Calculations on Sc2Co2Si in C2/c with r²SCAN (remark: metallic, and in good metals electrons carry most of the heat) yield a bulk over shear modulus of 2.38, a longitudinal sound speed of 6.12 km/s, a transverse sound speed of 3.18 km/s, a mean sound speed of 3.56 km/s, a Debye temperature of 428 K and a minimum lattice thermal conductivity of 1.1 W/(m K).

With r²SCAN, we obtain for Hf4NbC5 in No. 166 (remark: metallic, and in good metals electrons carry most of the heat) a bulk over shear modulus of 1.27, a longitudinal sound speed of 6.71 km/s, a transverse sound speed of 4.16 km/s, a mean sound speed of 4.58 km/s, a Debye temperature of 593 K and a minimum lattice thermal conductivity of 1.6 W/(m K).

With r²SCAN+rVV10, we obtain for hexagonal antiperovskite Ba3SbN a bulk over shear modulus of 1.92, a longitudinal sound speed of 3.08 km/s, a transverse sound speed of 1.71 km/s, a mean sound speed of 1.90 km/s, a Debye temperature of 177 K and a minimum lattice thermal conductivity of 0.35 W/(m K).

With r²SCAN+U, we obtain for AgV6O15 in Cm (remark: metallic, and in good metals electrons carry most of the heat) a bulk over shear modulus of 2.10, a longitudinal sound speed of 5.96 km/s, a transverse sound speed of 3.22 km/s, a mean sound speed of 3.59 km/s, a Debye temperature of 469 K and a minimum lattice thermal conductivity of 1.3 W/(m K).

Calculations on Mg4IrPtAl2 in P-6m2 with r²SCAN (remark: metallic, and in good metals electrons carry most of the heat) yield a bulk over shear modulus of 1.96, a longitudinal sound speed of 5.12 km/s, a transverse sound speed of 2.82 km/s, a mean sound speed of 3.14 km/s, a Debye temperature of 360 K and a minimum lattice thermal conductivity of 0.89 W/(m K).

Calculations on La4RuAu in No. 15 with r²SCAN (remark: metallic, and in good metals electrons carry most of the heat) yield a bulk over shear modulus of 2.67, a longitudinal sound speed of 2.76 km/s, a transverse sound speed of 1.38 km/s, a mean sound speed of 1.55 km/s, a Debye temperature of 148 K and a minimum lattice thermal conductivity of 0.32 W/(m K).

With r²SCAN, we obtain for ZrNiGe in No. 62 (remark: metallic, and in good metals electrons carry most of the heat) a bulk over shear modulus of 1.80, a longitudinal sound speed of 5.97 km/s, a transverse sound speed of 3.37 km/s, a mean sound speed of 3.75 km/s, a Debye temperature of 448 K and a minimum lattice thermal conductivity of 1.1 W/(m K).

With r²SCAN, we obtain for Rh3IrSn4 in No. 6 (remark: metallic, and in good metals electrons carry most of the heat) a bulk over shear modulus of 2.60, a longitudinal sound speed of 4.35 km/s, a transverse sound speed of 2.19 km/s, a mean sound speed of 2.46 km/s, a Debye temperature of 275 K and a minimum lattice thermal conductivity of 0.68 W/(m K).

With r²SCAN, we obtain for Y6AgAl5 in No. 65 (remark: metallic, and in good metals electrons carry most of the heat) a bulk over shear modulus of 1.96, a longitudinal sound speed of 4.99 km/s, a transverse sound speed of 2.75 km/s, a mean sound speed of 3.06 km/s, a Debye temperature of 318 K and a minimum lattice thermal conductivity of 0.71 W/(m K).

With r²SCAN+rVV10, we obtain for Ti2TaSe6 in No. 162 (remark: metallic, and in good metals electrons carry most of the heat) a bulk over shear modulus of 1.42, a longitudinal sound speed of 3.51 km/s, a transverse sound speed of 2.12 km/s, a mean sound speed of 2.34 km/s, a Debye temperature of 248 K and a minimum lattice thermal conductivity of 0.55 W/(m K).

Calculations on Ba2PtAuAl4 in Amm2 with r²SCAN (remark: metallic, and in good metals electrons carry most of the heat) yield a bulk over shear modulus of 1.88, a longitudinal sound speed of 3.92 km/s, a transverse sound speed of 2.18 km/s, a mean sound speed of 2.43 km/s, a Debye temperature of 248 K and a minimum lattice thermal conductivity of 0.54 W/(m K).

Calculations on CH8N3O3P in No. 4 with r²SCAN+rVV10 yield a bulk over shear modulus of 2.42, a longitudinal sound speed of 4.16 km/s, a transverse sound speed of 2.14 km/s, a mean sound speed of 2.40 km/s, a Debye temperature of 345 K and a minimum lattice thermal conductivity of 1.1 W/(m K).

Calculations on LaYIr2P2O2 in P4mm with r²SCAN (remark: metallic, and in good metals electrons carry most of the heat) yield a bulk over shear modulus of 2.13, a longitudinal sound speed of 4.83 km/s, a transverse sound speed of 2.60 km/s, a mean sound speed of 2.90 km/s, a Debye temperature of 339 K and a minimum lattice thermal conductivity of 0.86 W/(m K).

Calculations on Sr2ZnSi in No. 11 with r²SCAN (remark: metallic, and in good metals electrons carry most of the heat) yield a bulk over shear modulus of 1.43, a longitudinal sound speed of 4.24 km/s, a transverse sound speed of 2.55 km/s, a mean sound speed of 2.82 km/s, a Debye temperature of 272 K and a minimum lattice thermal conductivity of 0.54 W/(m K).

Calculations on YPd2Ag in No. 123 with r²SCAN (remark: metallic, and in good metals electrons carry most of the heat) yield a bulk over shear modulus of 4.01, a longitudinal sound speed of 4.07 km/s, a transverse sound speed of 1.76 km/s, a mean sound speed of 1.99 km/s, a Debye temperature of 227 K and a minimum lattice thermal conductivity of 0.62 W/(m K).

With r²SCAN, we obtain for Ti4TaRu5 in No. 123 (remark: metallic, and in good metals electrons carry most of the heat) a bulk over shear modulus of 2.05, a longitudinal sound speed of 6.28 km/s, a transverse sound speed of 3.41 km/s, a mean sound speed of 3.81 km/s, a Debye temperature of 463 K and a minimum lattice thermal conductivity of 1.2 W/(m K).

Calculations on SrFeTeO6 in No. 163 with r²SCAN+U yield a bulk over shear modulus of 2.21, a longitudinal sound speed of 5.68 km/s, a transverse sound speed of 3.02 km/s, a mean sound speed of 3.37 km/s, a Debye temperature of 419 K and a minimum lattice thermal conductivity of 1.1 W/(m K).

With r²SCAN, we obtain for GaIrO4 in No. 109 a bulk over shear modulus of 2.28, a longitudinal sound speed of 6.61 km/s, a transverse sound speed of 3.48 km/s, a mean sound speed of 3.89 km/s, a Debye temperature of 532 K and a minimum lattice thermal conductivity of 1.6 W/(m K).

With r²SCAN, we obtain for V2Co9Ga in No. 123 (remark: metallic, and in good metals electrons carry most of the heat) a bulk over shear modulus of 2.43, a longitudinal sound speed of 6.03 km/s, a transverse sound speed of 3.11 km/s, a mean sound speed of 3.48 km/s, a Debye temperature of 465 K and a minimum lattice thermal conductivity of 1.4 W/(m K).

Calculations on Ba2Pd2Zn in Immm with r²SCAN (remark: metallic, and in good metals electrons carry most of the heat) yield a bulk over shear modulus of 2.90, a longitudinal sound speed of 2.88 km/s, a transverse sound speed of 1.40 km/s, a mean sound speed of 1.57 km/s, a Debye temperature of 157 K and a minimum lattice thermal conductivity of 0.35 W/(m K).

With r²SCAN, we obtain for ordered Zr0.75Ti0.25Sb in No. 146 (remark: metallic, and in good metals electrons carry most of the heat) a bulk over shear modulus of 1.85, a longitudinal sound speed of 4.97 km/s, a transverse sound speed of 2.79 km/s, a mean sound speed of 3.10 km/s, a Debye temperature of 329 K and a minimum lattice thermal conductivity of 0.75 W/(m K).

With r²SCAN, we obtain for Sr4Zn in No. 87 (remark: metallic, and in good metals electrons carry most of the heat) a bulk over shear modulus of 2.40, a longitudinal sound speed of 2.73 km/s, a transverse sound speed of 1.41 km/s, a mean sound speed of 1.58 km/s, a Debye temperature of 133 K and a minimum lattice thermal conductivity of 0.25 W/(m K).

With r²SCAN, we obtain for Yb2CdGe2 in No. 127 (remark: metallic, and in good metals electrons carry most of the heat) a bulk over shear modulus of 1.58, a longitudinal sound speed of 3.59 km/s, a transverse sound speed of 2.10 km/s, a mean sound speed of 2.33 km/s, a Debye temperature of 246 K and a minimum lattice thermal conductivity of 0.54 W/(m K).

With r²SCAN, we obtain for Li2SnS3 in No. 15 a bulk over shear modulus of 1.38, a longitudinal sound speed of 5.09 km/s, a transverse sound speed of 3.09 km/s, a mean sound speed of 3.42 km/s, a Debye temperature of 386 K and a minimum lattice thermal conductivity of 0.91 W/(m K).

With r²SCAN, we obtain for YZr4S8 in No. 166 (remark: metallic, and in good metals electrons carry most of the heat) a bulk over shear modulus of 1.48, a longitudinal sound speed of 5.40 km/s, a transverse sound speed of 3.22 km/s, a mean sound speed of 3.56 km/s, a Debye temperature of 375 K and a minimum lattice thermal conductivity of 0.82 W/(m K).

With r²SCAN, we obtain for BaSc2S4 in No. 62 a bulk over shear modulus of 1.76, a longitudinal sound speed of 5.87 km/s, a transverse sound speed of 3.34 km/s, a mean sound speed of 3.71 km/s, a Debye temperature of 390 K and a minimum lattice thermal conductivity of 0.87 W/(m K).

With r²SCAN, we obtain for Sr4In3Ge in No. 25 (remark: metallic, and in good metals electrons carry most of the heat) a bulk over shear modulus of 1.53, a longitudinal sound speed of 3.60 km/s, a transverse sound speed of 2.13 km/s, a mean sound speed of 2.36 km/s, a Debye temperature of 216 K and a minimum lattice thermal conductivity of 0.41 W/(m K).

With r²SCAN, we obtain for MoB2O6 in Ibam a bulk over shear modulus of 1.93, a longitudinal sound speed of 5.48 km/s, a transverse sound speed of 3.03 km/s, a mean sound speed of 3.38 km/s, a Debye temperature of 451 K and a minimum lattice thermal conductivity of 1.3 W/(m K).

With r²SCAN, we obtain for HfMnB4 in No. 55 (remark: metallic, and in good metals electrons carry most of the heat) a bulk over shear modulus of 1.16, a longitudinal sound speed of 7.71 km/s, a transverse sound speed of 4.88 km/s, a mean sound speed of 5.37 km/s, a Debye temperature of 775 K and a minimum lattice thermal conductivity of 2.3 W/(m K).

With r²SCAN+rVV10, we obtain for La4PTe2S in P2/m (remark: metallic, and in good metals electrons carry most of the heat) a bulk over shear modulus of 1.82, a longitudinal sound speed of 4.46 km/s, a transverse sound speed of 2.51 km/s, a mean sound speed of 2.79 km/s, a Debye temperature of 268 K and a minimum lattice thermal conductivity of 0.55 W/(m K).

With r²SCAN, we obtain for KPdF3 in No. 221 a bulk over shear modulus of 2.86, a longitudinal sound speed of 5.06 km/s, a transverse sound speed of 2.47 km/s, a mean sound speed of 2.77 km/s, a Debye temperature of 331 K and a minimum lattice thermal conductivity of 0.89 W/(m K).

Calculations on Y2Fe2Al2C in No. 12 with r²SCAN (remark: metallic, and in good metals electrons carry most of the heat) yield a bulk over shear modulus of 1.63, a longitudinal sound speed of 5.83 km/s, a transverse sound speed of 3.39 km/s, a mean sound speed of 3.76 km/s, a Debye temperature of 432 K and a minimum lattice thermal conductivity of 1.0 W/(m K).